Simulation summary

formula; symmetry; functional; E_mix (ref. K₂MgGeSe₄ and K₂MgGeS₄, both I4̄2m) [meV atom⁻¹]
monoclinic MgK₂GeSeS₃; Cm; vdW-DF2; 4.885